r2SCAN+rVV10 gives the yttrium indium sulfide YInS₃ [No. 11] an energy above hull of 81 meV/atom, a cohesive energy of 4.77 eV/atom and a density of 3.65 g/cm³. r2SCAN gives the silver scandium fluoride Ag₄ScF₇ [No. 12] an energy above hull of 60 meV/atom, a cohesive energy of 3.94 eV/atom and a density of 5.67 g/cm³. r2SCAN+rVV10 predicts that nickel perchlorate (Ni(ClO₄)₂) [No. 148] has an energy above hull of 164 meV/atom, a cohesive energy of 2.95 eV/atom and a density of 3.16 g/cm³. r2SCAN+rVV10 gives KZnAsTe3 [P21/m] an energy above hull of 30 meV/atom, a cohesive energy of 2.70 eV/atom, a density of 4.91 g/cm³ and a formation energy with spin-orbit coupling of -0.501 eV/atom.